DFT results

formula & symmetry & case & functional & remark & γ$_{surf}$ [J m-2] \\
\hline
copper nickel oxide (Cu$_{2}$NiO$_{3}$) & Pmmn & (0 1 1) surface plane & r²SCAN+U & may be polar & 0.93 \\
ScPdPt$_{6}$ intermetallic & P4/mmm & (1 1 2) surface plane & r²SCAN & - & 1.70 \\
silver bismuth sulfide (Ag$_{5}$Bi$_{4}$S$_{9}$) & I4/mmm & (1 1 2) surface plane & r²SCAN+rVV10 & - & 0.53 \\
thallium copper scandium sulfide (Tl$_{4}$Cu$_{5}$Sc$_{9}$S$_{18}$) & P31m & (0001) surface plane & r²SCAN+rVV10 & may be polar & 0.24 \\
Tl2Si2O7 & C2/m & (130) surface & r²SCAN & - & 0.93 \\
HgCdP4 & Pc & (011) surface & r²SCAN & - & 0.49 \\
strontium arsenide (SrAs) & P$\bar{6}$2m & (10$\bar{1}$2) surface plane & r²SCAN+rVV10 & - & 0.87 \\
Ti2V2Ir & I4/mmm & (110) surface, 8.6 Å film & mBEEF & doubtful: it includes the strain energy of another functional's geometry & 2.36 \\
ZrMnPt$_{2}$ intermetallic & I$\bar{4}$m2 & (1 0 0) surface plane, 7.8 Å thick & r²SCAN & doubtful: it includes the strain energy of another functional's geometry & 2.21 \\
MgPb$_{2}$SSe$_{2}$(0 1 0) surface & Imm2 & 5.9 Å thick & rSCAN & doubtful: it includes the strain energy of another functional's geometry & 0.14 \\
Cu3O2(O2) & P-1 & (012) surface & r²SCAN+U+rVV10 & - & 1.56 \\
Cl$_{4}$Mn$_{3}$Te$_{2}$(1 0 0) surface & P2$_{1}$/c & - & r²SCAN+rVV10 & - & 0.22 \\
C$_{2}$GaGeHf$_{4}$(11$\bar{2}$0) surface & P$\bar{6}$m2 & 8.2 Å thick & BEEF-vdW & doubtful: it includes the strain energy of another functional's geometry & 2.33 \\
Li3La3W2O12 & Ia-3d & (211) surface & r²SCAN & - & 1.24 \\
Zr2Ni2Si3 & Cmcm & (112) surface, no spin & r²SCAN & - & 1.63 \\
Y10Sn3Sb3 & P-62m & (10-10) surface & r²SCAN & - & 1.05 \\
beryllium niobium nitride (Be$_{4}$Nb$_{4}$N$_{7}$) & P6$_{3}$/m & (10$\bar{1}$2) surface plane & r²SCAN & may be polar & 2.34 \\
CrB-type zirconium monosilicide(1 1 1) surface & - & - & r²SCAN & - & 1.60 \\
lanarkite (monobasic lead sulfate) & - & (0 0 1) surface plane, top layer O, then S & r²SCAN & - & 0.37 \\
LiPdAl2 & Fm-3m & (111) surface & PBEsol & - & 1.31 \\
CsCu$_{2}$I$_{4}$OY(0 0 1) surface & Pmma & - & PBEsol & - & 0.01 \\
Fe$_{5}$Co$_{3}$Ni$_{2}$ intermetallic & P4/mmm & (1 1 0) surface plane & r²SCAN & - & 2.23 \\
FeZn$_{2}$ intermetallic & I4/mmm & (1 1 0) surface plane, 5.5 Å thick & MACE-MPA-0 (machine-learned potential) & - & 1.23 \\
magnesium gallium nitride (Mg$_{3}$GaN$_{3}$) & C2/m & (1 0 0) surface plane & r²SCAN & - & 0.86 \\